Formula	Space group	Method	Result
tetragonal WNi3MgZn	I4/mmm	PBEsol	unit-cell volume 301.2 Å³; number of atoms in the cell 24; volume per atom 12.55 Å³
triclinic CsRb3Cd4O2Te4	P1	SevenNet-l3i5 (machine-learned potential)	unit-cell volume 466.2 Å³; number of formula units Z 1
TaTiRu2	P4/mmm	PBEsol	unit-cell volume (4 atoms) 59.06 Å³; volume per atom 14.76 Å³
rhombohedral Pb2SbCl	R-3m	r²SCAN+rVV10	unit-cell volume (hexagonal axes) 374.9 Å³; number of atoms in the cell 12
orthorhombic Na3Dy2(BO3)3	Amm2	r2SCAN	unit-cell volume (Z = 2) 373.7 Å³
AgCO3	C2/c	r2SCAN	unit-cell volume 233.4 Å³; number of formula units Z 4
rhombohedral Zn2ZrSiO6	R3	PBEsol	unit-cell volume (hexagonal axes) 301.5 Å³; number of atoms in the cell 30
HfTiCo2B6	C2/m	PET-OMAD-S (machine-learned potential)	unit-cell volume 340.4 Å³; number of atoms in the cell 40
trigonal MgZnSSe	P3m1	LDA	unit-cell volume (4 atoms) 89.29 Å³
rhombohedral Zr3C2	R-3m	r2SCAN	unit-cell volume (hexagonal axes) 235.9 Å³; number of atoms in the cell 15
trigonal SrAlSiH	P3m1	r2SCAN	unit-cell volume 76.56 Å³; number of formula units Z 1
orthorhombic Ba3Sr3Mo2N8	P212121	r2SCAN	unit-cell volume (64 atoms) 1260 Å³; volume per atom 19.68 Å³